First-principles data

inverse spinel Zn2SnO4(001) surface (Imma), outermost layer Zn, subsurface 2 O, from the bulk band edges | hybrid DFT (HSE06) | VBM depth below vacuum: 6.67 eV [experiment: Zn2SnO4 (Fd-3m): surface ionisation energy 7.94 eV]
Co2Si (100)/Ca3SiO (110) stack | r²SCAN+rVV10 (remark: this method failed a lab check: work of separation) | work of interfacial separation: 2.30 J m-2
C18H32N4O4 (P-1) | r²SCAN+rVV10 | 2p orbital population per C atom (occupied states): 2.8 | occupied C 2p band centre relative to the VBM: -4.13 eV | 1s orbital population per H atom (occupied states): 0.7 | occupied H 1s band centre relative to the VBM: -4.83 eV | 2p orbital population per O atom (occupied states): 4.7 | occupied O 2p band centre relative to the VBM: -2.54 eV
CoAl3 (Pnma) | DFT (r2SCAN) | mean Bader charge on cobalt atoms: -4.78 e | mean Bader charge on aluminum atoms: 1.59 e
SrF2 (111)/TiS3 (001) junction | r²SCAN+rVV10 with HSE06 band edges | valence band discontinuity ΔEv (positive if higher in the film): -3.83 eV | conduction band discontinuity ΔEc (positive if higher in the film): 4.16 eV
La3Bi5O12 (I-43m) | DFT (r2SCAN) | energy spacing of the two uppermost valence bands: 0.00 eV
VF4 (I4/mmm) | r²SCAN+U+rVV10 | electron DOS effective mass: 30 mₑ | CB effective density of states at room temperature: 4.1e+21 cm^-3 | separation between the lowest conduction band and the next one of the same spin: 0.00 eV | effective mass of a hole (m*h): 5.4 mₑ | density of states effective mass of holes: 11 mₑ | 300 K effective density of valence-band states NV: 9.4e+20 cm^-3
BaNbO2N (P4/mmm) | DFT (r2SCAN) | 5p orbital population per Ba atom (occupied states): 5.9 | occupied Ba 5p band centre relative to the VBM: -11.73 eV | 4d orbital population per Nb atom (occupied states): 2.7 | occupied Nb 4d band centre relative to the VBM: -4.30 eV | 2p orbital population per O atom (occupied states): 5.0 | occupied O 2p band centre relative to the VBM: -4.05 eV